Calculated properties

| Formula | Space group | System | Functional | Result |
|---|---|---|---|---|
| I4/mmm Ba2ZnN2(101) on P61 In2Se3(10-10) | - | - | r²SCAN+rVV10 | ideal work of separation (W_sep) 1.11 J m⁻²; d_min (film–substrate) 2.11 Å; dipole potential step across the interface -2.84 eV |
| BaGeN2 | Cmce | - | DFT (PBEsol) | shear modulus μ 26 GPa; elastic modulus (E) 71 GPa |
| Sc2CuZn | Fm-3m | - | r2SCAN meta-GGA | lightness (L*) 69; CIELAB a* (+ red, − green) 5; CIELAB b* (+ yellow, − blue) 0.00; chroma (C*ab) 5 |
| Pt₅ZnAs | P4/mmm, #123 | Al_As, 1 in every 4 substituted | HSE06 hybrid DFT | D(E) averaged from about 0.4 eV below to about 0.4 eV above EF 0.410 states/eV per atom |
| TaVPd | P4mm | at 4.5 GPa | SG4 | D(E) averaged from about 0.2 eV below to about 0.2 eV above EF 0.891 states/eV per atom |
| Mg₃Ta₆O₁₁ | P-3m1, #164 | - | HSE06 + spin-orbit coupling | intrinsic Seebeck coefficient at 600 K -215 μV K⁻¹; intrinsic Seebeck coefficient at 900 K -197 μV K⁻¹ |
| VPtSi | P63/mmc | - | r2SCAN meta-GGA | dNN(Pt–Si) 2.45 Å; shortest V–V distance 2.71 Å |
| potassium orthosilicate (K₄SiO₄) | P2₁/c, #14 | electron carriers | r²SCAN + spin-orbit coupling | largest ratio of power factor to scattering time at 300 K 2.9 ×10¹⁰ W/(m K² s); largest ratio of power factor to scattering time at 600 K 8.2 ×10¹⁰ W/(m K² s); largest ratio of power factor to scattering time at 900 K 14 ×10¹⁰ W/(m K² s) |
| Ca₂YN₂ | P-3m1, #164 | - | r2SCAN meta-GGA | theoretical density 3.28 g/cm^3; formation energy with respect to competing phases 12 meV atom⁻¹; crystal binding energy relative to isolated atoms 4.88 eV per atom; D(EF) 0.15 per eV per atom |
| Ca₂RhPd₃As₄ | P-4m2, #115 | - | r2SCAN meta-GGA | lightness (L*) 77; CIELAB a* (+ red, − green) 2; CIELAB b* (+ yellow, − blue) 22; chroma (C*ab) 22 |
| Hg0.25Cd0.75S0.125Se0.875/ZnTe on ZnTe(001) | - | - | HSE06 + spin-orbit coupling | Ec(ZnTe) - Ec(Hg₀.₂₅Cd₀.₇₅S₀.₁₂₅Se₀.₈₇₅) 1.641 eV; Ev(Hg₀.₂₅Cd₀.₇₅S₀.₁₂₅Se₀.₈₇₅) - Ev(ZnTe) -0.629 eV; theoretical bandgap of Hg₀.₂₅Cd₀.₇₅S₀.₁₂₅Se₀.₈₇₅ 0.977 eV; theoretical bandgap of ZnTe 1.989 eV |
| YScPd4SnGe | P4/mmm | - | r2SCAN meta-GGA | net magnetic moment μ 0.00 μB per atom |